PBEsol+DMFT predicts that orthorhombic Co$_{2}$S [Cmcm, orthorhombic] (pressure: 6 GPa) has a Sommerfeld parameter γ of 7.506 mJ/(mol K²).

PBEsol+DMFT predicts that rhombohedral HgCoS$_{2}$ [R$\bar{3}$m, rhombohedral] has a Sommerfeld parameter γ of 7.120 mJ/(mol K²).

PBEsol+DMFT predicts that trigonal NiAuIn$_{2}$ [P$\bar{3}$m1, trigonal] has a Sommerfeld parameter γ of 4.156 mJ/(mol K²).

PBEsol+DMFT gives HfW2TiO8 [Cmmm] a Sommerfeld parameter γ of 8.53 mJ/(mol K²).

PBEsol+DMFT gives Sc2TiZnN [P4/mmm] a Sommerfeld parameter γ of 6.375 mJ/(mol K²).

PBEsol+DMFT predicts that tetragonal Ni$_{4}$Au$_{3}$ [I4/mmm, tetragonal] has a Sommerfeld parameter γ of 93.03 mJ/(mol K²).

PBEsol+DMFT gives Ir2CoNi [I-4m2] a Sommerfeld parameter γ of 14.092 mJ/(mol K²).

PBEsol+DMFT gives tetragonal Ti$_{2}$IrPtNi$_{2}$Tl$_{2}$ [P$\bar{4}$m2, tetragonal] a Sommerfeld parameter γ of 21.408 mJ/(mol K²).

PBEsol+DMFT gives cubic MgZrRu$_{4}$ [F$\bar{4}$3m, cubic] (+1% (001) biaxial strain) a Sommerfeld parameter γ of 21.024 mJ/(mol K²).

PBEsol+DMFT gives tetragonal Ni$_{2}$CuIn [I4/mmm, tetragonal] a Sommerfeld parameter γ of 4.288 mJ/(mol K²).

PBEsol+DMFT gives hexagonal Co$_{9}$NiIr$_{2}$ [P$\bar{6}$2m, hexagonal] a Sommerfeld parameter γ of 165.5 mJ/(mol K²).

PBEsol+DMFT gives trigonal TiW$_{4}$Si$_{3}$C$_{8}$ [P3m1, trigonal] a Sommerfeld parameter γ of 16.94 mJ/(mol K²).

PBEsol+DMFT predicts that gamma-molybdenum monocarbide (MoC) [P$\bar{6}$m2, hexagonal] (-0.75% (0001) biaxial strain) has a Sommerfeld parameter γ of 0.998 mJ/(mol K²). In the lab, unstrained MoC (phase not stated) shows a Sommerfeld coefficient of 4.4 mJ/(mol K²) (nearly stoichiometric, composition closest to 1:1).

PBEsol+DMFT gives Sc4IrCoPd2 [R-3m] a Sommerfeld parameter γ of 10.848 mJ/(mol K²).

PBEsol+DMFT predicts that cubic LiMoOsAl [F$\bar{4}$3m, cubic] has a Sommerfeld parameter γ of 0.892 mJ/(mol K²).

PBEsol+DMFT gives tetragonal TiVGe [I4/mmm, tetragonal] a Sommerfeld parameter γ of 4.857 mJ/(mol K²).

PBEsol+DMFT gives TaNiSi [F-43m] (-2% biaxial strain in the (001) plane) a Sommerfeld parameter γ of 5.148 mJ/(mol K²).

PBEsol+DMFT predicts that trigonal Ti$_{2}$S [P$\bar{3}$m1, trigonal] (with the lattice vectors of Zr$_{2}$S) has a Sommerfeld parameter γ of 5.850 mJ/(mol K²).

PBEsol+DMFT gives α-titanium (Ti) [P6$_{3}$/mmc, hexagonal] (+1% (10$\bar{1}$0) biaxial strain) a Sommerfeld parameter γ of 2.702 mJ/(mol K²). Measurements on unstrained Ti (hcp, P63/mmc) find a Sommerfeld coefficient of 3.35 mJ/(mol K²) (specific heat).

PBEsol+DMFT gives CoNi3Pd2 [P2/m] a Sommerfeld parameter γ of 167.52 mJ/(mol K²).

PBEsol+DMFT gives the (100) surface of Ni2SnSb [Pbcm] (7.9 Å film) a Sommerfeld parameter γ of 9.796 mJ/(mol K²).

PBEsol+DMFT gives D019 Fe$_{3}$Ga [P6$_{3}$/mmc, hexagonal] a Sommerfeld parameter γ of 81.88 mJ/(mol K²).

PBEsol+DMFT gives a (001)-oriented monoclinic Mg$_{4}$Co surface [C2/c, monoclinic] (slab thickness = 7.8 Å) a Sommerfeld parameter γ of 16.650 mJ/(mol K²).

PBEsol+DMFT gives WMoCSi [Pmm2] a Sommerfeld parameter γ of 4.708 mJ/(mol K²).

PBEsol+DMFT predicts that tetragonal Al$_{2}$Co$_{5}$Ni [I4/mmm, tetragonal] (with the lattice vectors of Fe$_{2}$Co$_{5}$Ni) has a Sommerfeld parameter γ of 64.200 mJ/(mol K²).

PBEsol+DMFT predicts that a (11$\bar{2}$0)-oriented trigonal cobalt monoaluminide surface (CoAl) [P3m1, trigonal] (slab thickness = 4.0 Å) has a Sommerfeld parameter γ of 34.56 mJ/(mol K²).

PBEsol+DMFT gives hexagonal molybdenum(IV) selenide (MoSe2) [P6$_{3}$mc, hexagonal] a Sommerfeld parameter γ of 2.058 mJ/(mol K²).

PBEsol+DMFT gives cubic Ti$_{3}$Ru [Fm$\bar{3}$m, cubic] (pressure: 10 GPa) a Sommerfeld parameter γ of 21.580 mJ/(mol K²).

PBEsol+DMFT predicts that a (0001)-cut slab of NbAu$_{4}$ (~12 Å thick ({111} of the parent cubic lattice)) has a Sommerfeld parameter γ of 6.435 mJ/(mol K²).

PBEsol+DMFT predicts that BaMnRhAsP [C2221] has a Sommerfeld parameter γ of 10.350 mJ/(mol K²).

PBEsol+DMFT predicts that monoclinic ScHfTi$_{2}$O$_{4}$ [P2/m, monoclinic] (with the lattice vectors of ScHfTi$_{2}$N$_{4}$) has a Sommerfeld parameter γ of 12.792 mJ/(mol K²).

PBEsol+DMFT predicts that tetragonal Y$_{3}$PdAg$_{2}$ [P4/mmm, tetragonal] (pressure: 1.5 GPa) has a Sommerfeld parameter γ of 11.310 mJ/(mol K²).